Calculations on MnAlSi (Pnma) with MACE-MPA-0 (machine-learned potential) yield a cell volume of 142.6 Å³ and a number of atoms in the cell of 12.
Calculations on Ba₂BeSb₂ (Ibam) with r2SCAN+rVV10 yield a cell volume of 674.8 Å³ and a number of formula units Z of 4.
With r²SCAN, we obtain for YPtSn (Pnma) a cell volume of 262.1 Å³ and a number of formula units Z of 4.
With PBEsol, we obtain for Ba2CaRuO6 (Fm-3m) (remark: not the ground state) a cell volume (Z = 4) of 567.8 Å³ and a volume per atom of 14.20 Å³.
Calculations on PtNi₃Si₄ (Pm) with PBE yield a cell volume of 104.6 Å³, a number of formula units Z of 1 and a volume per atom of 13.07 Å³.
With HSE06, we obtain for PbSn₁₁N₁₆ (P-4m2) a cell volume (Z = 1) of 368.5 Å³ and a volume per atom of 13.16 Å³.
With PET-OMAD-S (machine-learned potential), we obtain for Hg₃ZnS₃Te (R3m) a cell volume (hexagonal axes, 24 atoms) of 617.7 Å³.
With PET-MAD-S 1.6+D3(BJ) (machine-learned potential), we obtain for As₂OSeS (P1) a cell volume of 216.8 Å³ and a number of formula units Z of 2.
With r²SCAN, we obtain for LiFeZr2O6 (R3) a cell volume (hexagonal axes) of 345.0 Å³, a number of atoms in the cell of 30 and a volume per atom of 11.50 Å³.
Calculations on Al₄Sb₃P (P-43m) with r2SCAN+D3(BJ) yield a cell volume (8 atoms) of 213.1 Å³.
Calculations on tetragonal PbTeO₃ with r²SCAN yield a cell volume of 345.2 Å³ and a number of formula units Z of 4.
With r²SCAN, we obtain for CoNiPt₂ (P4/mmm) a cell volume (4 atoms) of 52.88 Å³.
Calculations on HfSi2C3 (Cmc21) with PBEsol yield a cell volume of 281.6 Å³ and a number of formula units Z of 4.
Calculations on Ag₄(S₂O₇)(SO₄) (P1) with r2SCAN+rVV10 yield a cell volume of 239.8 Å³ and a number of atoms in the cell of 18.
Calculations on Ag₂Pb₂NpO₆ (C2/m) with r²SCAN yield a cell volume of 442.0 Å³ and a number of formula units Z of 2.
Calculations on MgTiN2 (R-3m) with optB86b-vdW yield a cell volume (hexagonal axes, 12 atoms) of 117.5 Å³.